Simulation summary

crystal; symmetry; functional; remark; total spin moment per formula unit [μB]
K3BiO3; I-43m; HSE06+D3; -; 0.00
HoNiHg; P-62m; r²SCAN; 4f moments left out; 0.00
tetragonal Sr-Mg-Ir compound SrMg8Ir4; I4/mmm, no. 139; r²SCAN; -; 0.00
tetragonal KLi2NbS4 (potassium lithium niobium sulfide); I-42m, no. 121; r²SCAN; -; 0.00